r2SCAN with HSE06 band edges gives a vacant Mg site in SrLaMgTaO6 in Pc, monoclinic a number of unpaired electrons in the +4 charge state of 0.00, a number of unpaired electrons in the +3 charge state of 1, a number of unpaired electrons in the +2 charge state of 0.00, a number of unpaired electrons in the -1 charge state of 1 and a number of unpaired electrons in the -2 charge state of 0.00.
r2SCAN meta-GGA predicts that dolomite-type SrSn(BO3)2 has a mass density of 4.51 g/cm3, a decomposition energy ΔE_d (compound minus competing phases) of -22 meV/atom and a cohesion energy of 6.04 eV atom⁻¹.